First-principles data

Calculations on PrAgOSe [#129] with r2SCAN meta-GGA yield an electron effective mass m* of 0.30 m0.